Compound & Symmetry & System & Method & Result \\
\hline
In$_3$AlSb$_4$ & P$\bar{4}$3m, cubic & Si-on-Al substitution & HSE & (+1/0) level relative to the valence band maximum 0.84 eV; (+1/0) level's depth below the conduction band minimum 0.00 eV \\
Si & - & Ge–Si defect pair ($\mathrm{Ge_{Si}}$–$\mathrm{Si_{i}}$) & HSE & E$_{bind}$ (positive = bound) for $\mathrm{Ge_{Si}}^{0}$ + $\mathrm{Si_{i}}^{+2}$ → ($\mathrm{Ge_{Si}}$–$\mathrm{Si_{i}}$)$^{+2}$ 0.02 eV; E$_{bind}$ (positive = bound) for $\mathrm{Ge_{Si}}^{0}$ + $\mathrm{Si_{i}}^{0}$ → ($\mathrm{Ge_{Si}}$–$\mathrm{Si_{i}}$)$^{0}$ 0.09 eV; E$_{bind}$ (positive = bound) for $\mathrm{Ge_{Si}}^{0}$ + $\mathrm{Si_{i}}^{-1}$ → ($\mathrm{Ge_{Si}}$–$\mathrm{Si_{i}}$)$^{-1}$ 0.06 eV \\